Simulation summary

cubic CePt (space group Pm-3m, No. 221) | DFT-PBE | net magnetic moment: 0.95 μB per formula unit
tetragonal CaYMoO<sub>4</sub> (space group P4<sub>1</sub>22, No. 91) | r2SCAN+U | total spin moment: 0.00 μB per formula unit
Li2Mn3TaO8 (space group R-3m) | PBE+U | net moment: 0.00 μB per formula unit
orthorhombic ScHf<sub>2</sub>IrGeAs (space group Pmmn, No. 59) | DFT-r2SCAN | net moment: 0.00 μB per formula unit
monoclinic Ni<sub>4</sub>GeSi<sub>3</sub> (space group Pm, No. 6) | DFT-r2SCAN | total magnetic moment per formula unit: 0.00 μB
hexagonal InNbTe<sub>2</sub> (space group P6<sub>3</sub>/mmc, No. 194) | DFT-r2SCAN | total magnetic moment: 0.00 μB/formula unit
monoclinic BaSrBiTaO<sub>6</sub> (space group Pc, No. 7) | DFT-HSE06 | magnetic moment per formula unit: 0.00 μB
cubic Cs<sub>2</sub>CdGeCl<sub>6</sub> (space group Fm-3m, No. 225) | DFT-r2SCAN | net magnetic moment: 0.00 μB/formula unit
L21 Co<sub>2</sub>FeGe | DFT-r2SCAN | total magnetic moment: 6.0 μB/formula unit
gamma-lithium aluminium oxide | DFT-r2SCAN | net magnetic moment per formula unit: 0.00 μB
LaOs2 (space group P63/mmc) | BLYP | net moment per formula unit: 0.00 μB
monoclinic LiCa<sub>2</sub>Si<sub>2</sub> (space group C2/m, No. 12) | DFT-r2SCAN | net moment: 0.00 μB/formula unit
cubic nickel sulphide (space group F-43m, No. 216) | r2SCAN+rVV10 | net moment per formula unit: 0.00 μB
cubic Eu<sub>2</sub>FeH<sub>6</sub> (space group Fm-3m, No. 225) | LC-ωPBE | magnetic moment: 14.00 μB/formula unit
orthorhombic LaTiO3 (space group Pnma) | DFT-r2SCAN | net magnetic moment per formula unit: 0.00 μB
monoclinic MgCoSb<sub>6</sub> (space group C2/m, No. 12) | r2SCAN+rVV10 | total spin moment per formula unit: 0.00 μB
Cs3SnCl6 (space group P21/c) | r2SCAN+rVV10 | net moment: 0.00 μB/formula unit
orthorhombic RuRhCo (space group Pmm2, No. 25) | DFT-r2SCAN (remark: another spin order may be lower) | net magnetic moment: 2.46 μB per formula unit
Gd7Pd3 (space group P63mc) | DFT-r2SCAN | net moment per formula unit: 55.07 μB
cubic YVO<sub>3</sub> (space group Pm-3m, No. 221) | DFT-PBE (remark: doubtful; another spin order may be lower) | total spin moment: 0.58 μB/formula unit
orthorhombic Lu<sub>2</sub>Cr<sub>4</sub>Si<sub>3</sub>P<sub>2</sub> (space group Ibam, No. 72) | DFT-PBE | magnetic moment: 0.00 μB per formula unit
Fe4Co3Pt (space group P4/mmm) | DFT-r2SCAN (remark: another spin order may be lower) | magnetic moment per formula unit: 18.48 μB
Sr2VTcO6 (space group Cmmm) | r2SCAN+U | net moment per formula unit: 1.0 μB
orthorhombic Zr<sub>3</sub>TeO<sub>8</sub> (space group Pca2<sub>1</sub>, No. 29) | DFT-r2SCAN | magnetic moment per formula unit: 0.00 μB